{"compound": "Ti2Se5", "space_group": "Cmcm, #63", "method": "r²SCAN+rVV10", "unit cell volume (Z = 4) [Å³]": 672.8}
{"compound": "Ga5N4P", "space_group": "Imm2, #44", "method": "GGA-PBEsol", "cell volume (20 atoms) [Å³]": 256.3, "volume per atom [Å³]": 12.82}